Calculated properties

With rMS-RPBEl, we obtain for the titanium chromium phosphide TiCrP in P6̄2m a unit cell volume (9 atoms) of 114.4 Å³ and a volume per atom of 12.71 Å³.
With DFT (r2SCAN), we obtain for LuPdGa2 in Cmcm a cell volume V of 281.9 Å³ and a number of formula units Z of 4.
With DFT (PBE), we obtain for SnGeSe2 in R-3m a volume of the conventional unit cell (hexagonal axes) of 302.4 Å³ and a number of formula units Z of 3.
With DFT (PBEsol), we obtain for Fe₂Co₂PdNi₃ intermetallic in Pmm2 a unit cell volume of 89.53 Å³, a number of atoms in the cell of 8 and a volume per atom of 11.19 Å³.